Simulation summary

Within r2SCAN meta-GGA, RuB2 (space group Pmmn) (at 300 K) (remark: metallic, and in good metals electrons carry most of the heat; the lattice part leaves out scattering by electrons, so may be too high) is found to have a κel at 300 K from the Wiedemann–Franz relation of 26 W m-1 K-1, a κL along a of 60 W m-1 K-1, a κ_lat (b axis) of 34 W m-1 K-1 and a κph ∥ c of 32 W m-1 K-1.